CsNaSeF6 in P312, biaxially strained by +1% in the (0001) plane by r²SCAN => lowest optical phonon at the zone centre (negative if imaginary) 42.35 cm⁻¹, mean electronic relative permittivity 2.073, long-wavelength refractive index (mean over directions) 1.440, birefringence (extraordinary less ordinary index) -0.006